Formula  Space group  System  Theory  Calculated lowest direct bandgap [eV]  experiment
β-cristobalite-type germanium oxide  I-42d, No. 122  +1.2% uniaxial strain along [001]  mBJ  6.613  unstrained GeO2 (rutile, P42/mnm): band gap = 4.68 eV